MgAg8In2 (space group C2/m) | r²SCAN | stiffness matrix element C11: 114 GPa | stiffness matrix element C12: 86.7 GPa | stiffness matrix element C13: 56.0 GPa | stiffness matrix element C22: 96.9 GPa | stiffness matrix element C23: 86.4 GPa | stiffness matrix element C33: 126 GPa
Ti4CuN2 (space group Cmcm) | r²SCAN | stiffness matrix element C44: 97.0 GPa | stiffness matrix element C55: 140 GPa | stiffness matrix element C66: 149 GPa
SnSbSe2 (space group P21/m) | r2SCAN+rVV10 | stiffness matrix element C46: -0.5 GPa
MgTaV2O6 (space group P1) | r2SCAN+U | stiffness matrix element C24: 7.9 GPa | stiffness matrix element C25: -5.6 GPa | stiffness matrix element C26: 1.4 GPa | stiffness matrix element C34: 10.2 GPa | stiffness matrix element C35: -4.6 GPa | stiffness matrix element C36: -0.8 GPa
C18H12CuIN6S2 (space group P-1) | r2SCAN+rVV10 | stiffness matrix element C11: 15.3 GPa | stiffness matrix element C12: 9.2 GPa | stiffness matrix element C13: 11.2 GPa | stiffness matrix element C22: 25.7 GPa | stiffness matrix element C23: 15.6 GPa | stiffness matrix element C33: 24.1 GPa
KSr(BH4)3 (space group Pna21) | r²SCAN | stiffness matrix element C44: 6.9 GPa | stiffness matrix element C55: 10.3 GPa | stiffness matrix element C66: 6.5 GPa
CoSnS (space group Pmn21) | r²SCAN | stiffness matrix element C44: 104 GPa | stiffness matrix element C55: 66.3 GPa | stiffness matrix element C66: 86.5 GPa
SrPt2Zn9 (space group I41/amd) | r²SCAN | stiffness matrix element C11: 127 GPa | stiffness matrix element C12: 100 GPa | stiffness matrix element C13: 61.2 GPa | stiffness matrix element C33: 176 GPa | stiffness matrix element C44: 28.6 GPa | stiffness matrix element C66: 26.2 GPa
Tb3Rh3Ga8 (space group Immm) | r²SCAN | stiffness matrix element C44: 51.3 GPa | stiffness matrix element C55: 77.4 GPa | stiffness matrix element C66: 57.9 GPa
disilicon tritelluride (Si2Te3) (space group P-31m) | r2SCAN+rVV10 | stiffness matrix element C11: 87.5 GPa | stiffness matrix element C12: 33.0 GPa | stiffness matrix element C13: 12.0 GPa | stiffness matrix element C33: 34.9 GPa | stiffness matrix element C44: 7.0 GPa | stiffness matrix element C15: -5.2 GPa
La3Ge2Si2 (space group C2/m) | r²SCAN | stiffness matrix element C44: 68.3 GPa | stiffness matrix element C55: 37.3 GPa | stiffness matrix element C66: 33.9 GPa | stiffness matrix element C15: 10.3 GPa | stiffness matrix element C25: -6.3 GPa | stiffness matrix element C35: 9.0 GPa
Sc7SiS5 (space group Cmcm) | r²SCAN | stiffness matrix element C44: 48.2 GPa | stiffness matrix element C55: 56.4 GPa | stiffness matrix element C66: 84.7 GPa
CrTiTe4 (space group P2/m) | r2SCAN+rVV10 | stiffness matrix element C44: 7.8 GPa | stiffness matrix element C55: 7.1 GPa | stiffness matrix element C66: 17.9 GPa | stiffness matrix element C15: 0.0 GPa | stiffness matrix element C25: 0.2 GPa | stiffness matrix element C35: 0.2 GPa
La6Ru2RhAu (space group R3) | r²SCAN | stiffness matrix element C11: 58.1 GPa | stiffness matrix element C12: 33.4 GPa | stiffness matrix element C13: 28.0 GPa | stiffness matrix element C44: 18.4 GPa | stiffness matrix element C14: -1.0 GPa
MnFe2Ga3 (space group Cmmm) | r²SCAN | stiffness matrix element C44: 76.1 GPa | stiffness matrix element C55: 78.2 GPa | stiffness matrix element C66: 120 GPa
Ca2NiSi2 (space group C2/m) | r²SCAN | stiffness matrix element C11: 84.0 GPa | stiffness matrix element C12: 42.0 GPa | stiffness matrix element C13: 28.3 GPa | stiffness matrix element C22: 129 GPa | stiffness matrix element C23: 58.1 GPa | stiffness matrix element C33: 110 GPa
Sc4RhCu3 (space group Pmmm) | r²SCAN | stiffness matrix element C44: 32.5 GPa | stiffness matrix element C55: 50.8 GPa | stiffness matrix element C66: 51.1 GPa
C4H7N5O (space group P-1) | r2SCAN+rVV10 | stiffness matrix element C45: -3.5 GPa | stiffness matrix element C46: 5.8 GPa | stiffness matrix element C56: 2.0 GPa
Ba7Ru4O15Br2 (space group R-3m) | r²SCAN | stiffness matrix element C11: 129 GPa | stiffness matrix element C12: 45.5 GPa | stiffness matrix element C13: 32.6 GPa | stiffness matrix element C33: 96.1 GPa | stiffness matrix element C44: 16.6 GPa | stiffness matrix element C14: 1.3 GPa
CuGa2Se4 (space group I-42m) | r²SCAN | stiffness matrix element C11: 62.3 GPa | stiffness matrix element C12: 43.9 GPa | stiffness matrix element C13: 30.5 GPa | stiffness matrix element C33: 63.4 GPa | stiffness matrix element C44: 28.5 GPa | stiffness matrix element C66: 29.1 GPa
Sr2AgGe2 (space group C2/m) | r²SCAN | stiffness matrix element C46: -5.2 GPa
Ba3Bi2Se6 (space group C2/m) | r2SCAN+rVV10 | stiffness matrix element C44: 12.2 GPa | stiffness matrix element C55: 18.1 GPa | stiffness matrix element C66: 28.9 GPa | stiffness matrix element C15: 0.0 GPa | stiffness matrix element C25: -1.9 GPa | stiffness matrix element C35: -2.1 GPa
AgCd2InS4 (space group Cm) | r2SCAN+rVV10 | stiffness matrix element C11: 81.5 GPa | stiffness matrix element C12: 46.8 GPa | stiffness matrix element C13: 49.2 GPa | stiffness matrix element C22: 82.5 GPa | stiffness matrix element C23: 50.7 GPa | stiffness matrix element C33: 77.7 GPa
C8H34Al2N6O16P4 (space group P-1) | r2SCAN+rVV10 | stiffness matrix element C44: 18.3 GPa | stiffness matrix element C55: 14.8 GPa | stiffness matrix element C66: 13.0 GPa | stiffness matrix element C14: 4.9 GPa | stiffness matrix element C15: -3.0 GPa | stiffness matrix element C16: 3.0 GPa